We ran r2SCAN+U+rVV10 on KBaFe2Br8 (P1) and found that its volume of the conventional unit cell (Z = 1) is 397.2 Å³ and its volume per atom is 33.10 Å³.
We ran LAK on TiNiSi2 (P4/mmm) and found that its volume of the conventional unit cell (Z = 1) is 51.38 Å³.
When PbPt3S4 (Pmmm) is calculated with PET-OMat-S (machine-learned potential), the volume of the conventional unit cell is 174.3 Å³, the number of atoms in the cell is 8 and the volume per atom is 21.78 Å³.
We ran r2SCAN+D4 on AuAsF8 (P-1) and found that its volume of the conventional unit cell (20 atoms) is 304.4 Å³.
We ran MACE-MPA-0 (machine-learned potential) on Sn2TaZrO6 (R3m) and found that its volume of the conventional unit cell (hexagonal axes, 30 atoms) is 444.5 Å³.
We ran r2SCAN on In2NSb (P-4m2) and found that its volume of the conventional unit cell (Z = 1) is 96.03 Å³.
When lead hafnate (R-3) is calculated with optB88-vdW, the volume of the conventional unit cell (hexagonal axes, Z = 6) is 487.2 Å³ and the volume per atom is 16.24 Å³.
When Nb4Sn3 (I4/mmm) is calculated with PBEsol, the volume of the conventional unit cell (14 atoms) is 268.3 Å³.